We ran DFT (r2SCAN) on Tl₃VSe₄ (I4̄3m, cubic) and found that its K_0 is 24 GPa.
We ran DFT (r2SCAN) on BaCu(TeO₃)₂ (C2/c, monoclinic) and found that its K_0 is 41 GPa.
When Ti8CoPd3 (P4/mmm) is calculated with DFT (r2SCAN), the K_0 is 149 GPa.
When Ni₃Sb (Pm3̄m, cubic) is calculated with DFT (r2SCAN), the K_0 is 185 GPa.
When CaV₂Al₂₀ (Fd3̄m, cubic) is calculated with DFT (r2SCAN), the K_0 is 97 GPa.
We ran DFT (r2SCAN) on La₂IrPtZn (P4/nmm, tetragonal) and found that its K_0 is 76 GPa.
When TaFeIr2 (P4/mmm) is calculated with DFT (r2SCAN), the K_0 is 278 GPa.
We ran r2SCAN+rVV10 on CuMnIn2Se4 (I-42m) and found that its K_0 is 48 GPa.
We ran r2SCAN+rVV10 on Pd(AsF₆)₂ (P1̄, triclinic) and found that its K_0 is 28 GPa.
We ran PET-OMat-S (machine-learned potential) on Fe3GaC2 (P63/mmc) and found that its K_0 is 179 GPa.
We ran DFT (r2SCAN) on CaZr₄N₆ (Cmcm, orthorhombic) and found that its K_0 is 186 GPa.
When Ni₁₈AlO₃₈ (R3̄, rhombohedral) is calculated with DFT (r2SCAN), the K_0 is 69 GPa.
We ran r2SCAN+rVV10 on Sr₄InO₅ (I4, tetragonal) and found that its K_0 is 94 GPa.
We ran DFT (r2SCAN) on Ti₂N₂S (P3̄m1, trigonal) and found that its K_0 is 181 GPa.
When Ag2InGa (R3m) is calculated with DFT (r2SCAN), the K_0 is 74 GPa.
When Ge2MoN4 (Imma) is calculated with DFT (r2SCAN), the K_0 is 236 GPa.
When Bi₂Ge₃O₉ (P6₃/m, hexagonal) is calculated with DFT (r2SCAN), the K_0 is 50 GPa.
When Ti₂SiC₃ (R3m, rhombohedral) is calculated with DFT (r2SCAN), the K_0 is 237 GPa.
We ran BLYP on Cs2W3O9(TeO3) (P63) and found that its K_0 is 41 GPa.
When Mg₃Pt₂In (Fd3̄m, cubic) is calculated with DFT (r2SCAN), the K_0 is 94 GPa.
When Cu₂Ti₅O₁₁ (P1̄, triclinic) is calculated with r2SCAN+U, the K_0 is 67 GPa.
We ran DFT (r2SCAN) on Hf₄IrAg (P4/mmm, tetragonal) and found that its K_0 is 143 GPa.
We ran DFT (PBEsol) on SrCu₂GeS₄ (I4̄2m, tetragonal) and found that its K_0 is 62 GPa.
We ran HSE06+D3, Reuss's bound, as under hydrostatic pressure on 2H-SnS2 (P-3m1) and found that its K_0 is 34 GPa. When it is measured, the bulk modulus is 29 GPa (berndtite, single crystal, isothermal, linear P-V fit to 5 GPa, static compression).
When Ba₂AuZnGe₂ (P6̄m2, hexagonal) is calculated with DFT (r2SCAN), the K_0 is 49 GPa.
We ran DFT (r2SCAN) on NiAu₄Zn₅ (P4/mmm, tetragonal) and found that its K_0 is 141 GPa.
We ran r2SCAN+rVV10 on In₈As₆Te₃ (Cm, monoclinic) and found that its K_0 is 46 GPa.
When Ga₂Se₂S (R3m, rhombohedral) is calculated with r2SCAN+rVV10, the K_0 is 41 GPa.
We ran DFT (r2SCAN) on LaSnSbO₆ (P312, trigonal) and found that its K_0 is 140 GPa.
We ran DFT (r2SCAN) on BaAgAu₂Sn (I4̄m2, tetragonal) and found that its K_0 is 68 GPa.
We ran r2SCAN+rVV10 on La8As4PSe3 (R-3m) and found that its K_0 is 75 GPa.
We ran DFT (r2SCAN) on LiCuFeNbO₅ (C2, monoclinic) and found that its K_0 is 116 GPa.